Simulation summary

r²SCAN run on La4NiPt3Sn2 (space group Cm) finished: cell volume V = 493.6 Å³, number of formula units Z = 2
SevenNet-l3i5 (machine-learned potential) run on In2PSb (space group R3m) finished: cell volume V (hexagonal axes, 12 atoms) = 379.3 Å³